tetragonal Sb2As2O3Cl6 (space group P-4) by r2SCAN+rVV10 → cell volume (26 atoms) 705.1 Å³
HfMnFe6Al4 (space group C2/m) by MACE-MPA-0 (machine-learned potential) → cell volume V 300.4 Å³, number of formula units Z 2
tetragonal SrCo2Ga2B (space group P4/mmm) by r2SCAN meta-GGA → unit-cell volume (6 atoms) 91.08 Å³
rhombohedral RhAl (space group R-3m) by SevenNet-0 (machine-learned potential) → unit cell volume (hexagonal axes, Z = 3) 81.35 Å³, volume per atom 13.56 Å³
orthorhombic ordered Ta0.2Nb0.8N (space group Amm2) by DFT (PBEsol) → unit cell volume 212.9 Å³, number of atoms in the cell 20
hexagonal Zr5Al3N (space group P63/mcm) by r2SCAN meta-GGA → cell volume V (Z = 2) 330.7 Å³, volume per atom 18.37 Å³
monoclinic SrTiGeO5 (space group P21/c) by r2SCAN meta-GGA → cell volume 409.3 Å³, number of atoms in the cell 32
hexagonal HgP2 (space group P63/mmc) by r2SCAN+rVV10 → conventional cell volume (6 atoms) 135.0 Å³, volume per atom 22.50 Å³
rhombohedral In4PAs2Sb (space group R3m) by GFN1-xTB (tight binding) → volume of the conventional unit cell (hexagonal axes) 699.9 Å³, number of formula units Z 3
orthorhombic Cu2CdSnTe2Se2 (space group Fmm2) by r2SCAN meta-GGA → conventional cell volume 873.9 Å³, number of formula units Z 4
tetragonal MgZnO2 (space group P4/mmm) by DFT (PBEsol) → unit cell volume 38.24 Å³, number of formula units Z 1, volume per atom 9.560 Å³
Li3Ag4Au4 (space group Cm) by r2SCAN meta-GGA → cell volume V 362.6 Å³, number of formula units Z 2
cubic ScAg2Ga (space group Fm-3m) by r2SCAN meta-GGA → volume of the conventional unit cell 280.8 Å³, number of formula units Z 4
orthorhombic LaAgAl2 (space group Cmcm) by r2SCAN meta-GGA → cell volume V 369.6 Å³, number of formula units Z 4, volume per atom 23.10 Å³
orthorhombic CuMn2P2N5 (space group Cmc21) by r2SCAN+U → unit cell volume (40 atoms) 428.0 Å³
rhombohedral Ag2IrI6 (space group R-3) by DFT-LDA → volume of the unit cell (hexagonal axes, Z = 3) 796.5 Å³
alpha-Mg2SiO4 by SevenNet-0 (machine-learned potential) → unit cell volume 300.0 Å³, number of atoms in the cell 28
CrSb3S8 (space group R-3m) by r2SCAN+rVV10 → cell volume V (hexagonal axes, Z = 3) 799.6 Å³, volume per atom 22.21 Å³
tetragonal AlNbO4 (space group P-4m2) by SevenNet-l3i5 (machine-learned potential) → volume of the unit cell (6 atoms) 61.25 Å³
Ru8Ga (space group I4/mmm) by MACE-MPA-0 (machine-learned potential) → cell volume V 254.5 Å³, number of formula units Z 2
tetragonal CaCu6As2 (space group P4/mmm) by CHGNet 0.3.0 (machine-learned potential) (remark: doubtful: it relaxed to a cell whose proportions differ from the given one's by over 8%) → volume of the unit cell (9 atoms) 137.6 Å³
LiNbO3-type MgSnO3 by rigid-ion Morse (force field) → conventional cell volume (hexagonal axes) 336.8 Å³, number of atoms in the cell 30
Ba2In2BrF3 (space group Cmcm) by r2SCAN meta-GGA → unit cell volume 841.3 Å³, number of formula units Z 4
monoclinic GaAlO3 (space group Cm) by revPBE → volume of the conventional unit cell 210.9 Å³, number of atoms in the cell 20
orthorhombic CaFe2N3 (space group Cmc21) by r2SCAN meta-GGA → cell volume V (24 atoms) 299.5 Å³
rhombohedral KIrSe2 (space group R-3m) by DFT (PBE) → volume of the unit cell (hexagonal axes) 281.5 Å³, number of formula units Z 3
tetragonal Au2Cu2SnSb (space group I4mm) by r2SCAN+rVV10 → unit-cell volume (12 atoms) 217.7 Å³
Ta4Co3IrGe4 (space group Pm) by DFT (PBEsol) → conventional cell volume (Z = 1) 168.5 Å³, volume per atom 14.04 Å³
monoclinic ordered K0.5Na0.5TlI2 (space group P2/m) by r2SCAN+rVV10 → volume of the conventional unit cell 321.2 Å³, number of atoms in the cell 8, volume per atom 40.15 Å³
rhombohedral YPdAl4Ge2 (space group R-3m) by r2SCAN meta-GGA → volume of the conventional unit cell (hexagonal axes) 465.6 Å³, number of formula units Z 3
monoclinic KAsSe2 (space group Cc) by r2SCAN meta-GGA → volume of the unit cell 1022 Å³, number of formula units Z 8
MgMn4Ge3 (space group P4mm) by r2SCAN meta-GGA → volume of the conventional unit cell 261.3 Å³, number of atoms in the cell 16